Simulation summary

Q: What does r2SCAN meta-GGA give for brannerite CdV₂O₆?
A: The ρ_calc is 4.80 g/cm³, the decomposition energy (negative if stable) is -12 meV atom⁻¹ and the energy of cohesion is 5.35 eV/atom.
When it is measured, the density is 4.28 g/cm³.